Computed values

| crystal | symmetry | method | result |
|---|---|---|---|
| W3Si4 | I4/mmm | r2SCAN, from the elastic constants | longitudinal sound speed of a polycrystal 6.64 km/s; shear sound speed of a polycrystal 4.10 km/s; Debye temperature from the elastic constants 560 K |
| Mg6Pt5 | Cmmm | r2SCAN | resistivity times mean free path along worst axis 27.0 ×10⁻¹⁶ Ω m² |